Simulation summary

PtZnBi (space group F-43m) / DFT (r2SCAN) / shear modulus μ 23 GPa / Young's modulus 64 GPa
BaSrMn2O5 (space group P4/mmm, no. 123) / r²SCAN+U / shear modulus μ 85.2 GPa / Young's modulus 210 GPa / lateral contraction ratio ν 0.23 / calculated density 5.82 g/cc / bulk modulus B 127 GPa / elastic anisotropy (universal index) 0.41
Sc2HfGa2 (space group P4/mbm, no. 127) / DFT (r2SCAN) / shear modulus μ 56.0 GPa / Young's modulus 140 GPa / lateral contraction ratio ν 0.25 / calculated density 6.81 g/cc / bulk modulus B 92.9 GPa / elastic anisotropy (universal index) 1.1
double perovskite Sr2InReO6 / DFT (r2SCAN) / shear modulus μ 68.1 GPa / Young's modulus 179 GPa / lateral contraction ratio ν 0.32 / calculated density 7.20 g/cc / bulk modulus B 162 GPa / elastic anisotropy (universal index) 0.15
TiFe2B4 (space group Immm, no. 71) / DFT (r2SCAN) / shear modulus μ 195 GPa / Young's modulus 449 GPa / lateral contraction ratio ν 0.15 / calculated density 5.76 g/cc / bulk modulus B 212 GPa / elastic anisotropy (universal index) 0.15
Cu(NO3)2 (space group P-1) / r²SCAN+U+rVV10 / shear modulus μ 7 GPa / Young's modulus 18 GPa
YBi7Ti6O24 (space group P1, no. 1) / DFT (r2SCAN) / shear modulus μ 55.4 GPa / Young's modulus 138 GPa / lateral contraction ratio ν 0.24 / calculated density 7.58 g/cc / bulk modulus B 85.9 GPa / elastic anisotropy (universal index) 0.55
HfTiNbPd (space group P4mm, no. 99) / DFT (r2SCAN) / shear modulus μ 49.9 GPa / Young's modulus 135 GPa / lateral contraction ratio ν 0.35 / calculated density 10 g/cc / bulk modulus B 149 GPa / elastic anisotropy (universal index) 0.80
Ruddlesden–Popper Sr3Ru2O7 (space group Ccce, no. 68) / DFT (r2SCAN) / shear modulus μ 60 GPa
Sc2AgGe2 (space group P4/mbm, no. 127) / DFT (r2SCAN) / shear modulus μ 58.3 GPa / Young's modulus 146 GPa / lateral contraction ratio ν 0.25 / calculated density 6.09 g/cc / bulk modulus B 97.0 GPa / elastic anisotropy (universal index) 0.26
GdCoGa2 (space group Cmmm, no. 65) / DFT (r2SCAN) / shear modulus μ 47.5 GPa / Young's modulus 122 GPa / lateral contraction ratio ν 0.28 / calculated density 8.10 g/cc / bulk modulus B 92.0 GPa / elastic anisotropy (universal index) 0.40
NiCuSn2 (space group P-3m1, no. 164) / DFT (r2SCAN) / shear modulus μ 46 GPa / Young's modulus 122 GPa
YCl3 (space group C2/m) / r²SCAN+rVV10 / shear modulus μ 6 GPa / Young's modulus 16 GPa
NpMn2Ge2 (space group I4/mmm) / DFT (r2SCAN) / shear modulus μ 61.1 GPa / Young's modulus 147 GPa / lateral contraction ratio ν 0.20 / calculated density 8.85 g/cc / bulk modulus B 81.5 GPa / elastic anisotropy (universal index) 0.15
Sc2CuAs2 (space group P63/mmc, no. 194) / DFT (r2SCAN) / shear modulus μ 57.6 GPa / Young's modulus 145 GPa / lateral contraction ratio ν 0.26 / calculated density 5.55 g/cc / bulk modulus B 98.3 GPa / elastic anisotropy (universal index) 0.18
YIrGa5 (space group P4/mmm, no. 123) / DFT (r2SCAN) / shear modulus μ 52.4 GPa / Young's modulus 134 GPa / lateral contraction ratio ν 0.28 / calculated density 8.25 g/cc / bulk modulus B 101 GPa / elastic anisotropy (universal index) 0.31
Mo3S4 (space group R-3, no. 148) / DFT (r2SCAN) / shear modulus μ 28 GPa / Young's modulus 75 GPa
MgZnSe4 (space group P21/c, no. 14) / r²SCAN+rVV10 / shear modulus μ 35 GPa / Young's modulus 89 GPa
Ti4Au6N3 (space group R-3m, no. 166) / DFT (r2SCAN) / shear modulus μ 59 GPa / Young's modulus 160 GPa
alluaudite-type NaCo3(HAsO4)2(AsO4) / r²SCAN+U / shear modulus μ 42.2 GPa / Young's modulus 112 GPa / lateral contraction ratio ν 0.33 / calculated density 4.41 g/cc / bulk modulus B 106 GPa / elastic anisotropy (universal index) 0.40
ErAgW2O8 (space group C2/m, no. 12) / DFT (r2SCAN) / shear modulus μ 45.6 GPa / Young's modulus 122 GPa / lateral contraction ratio ν 0.33 / calculated density 8.54 g/cc / bulk modulus B 120 GPa / elastic anisotropy (universal index) 0.46
ZnGaAlS4 (space group I-4, no. 82) / r²SCAN+rVV10 / shear modulus μ 32 GPa / Young's modulus 80 GPa
La4In3Sn (space group Pmm2, no. 25) / DFT (r2SCAN) / shear modulus μ 27.1 GPa / Young's modulus 69.1 GPa / lateral contraction ratio ν 0.27 / calculated density 6.41 g/cc / bulk modulus B 51.1 GPa / elastic anisotropy (universal index) 0.80
YBO2Se (space group Cmc21, no. 36) / DFT (r2SCAN) / shear modulus μ 18.9 GPa / Young's modulus 51.1 GPa / lateral contraction ratio ν 0.35 / calculated density 3.60 g/cc / bulk modulus B 53.1 GPa / elastic anisotropy (universal index) 41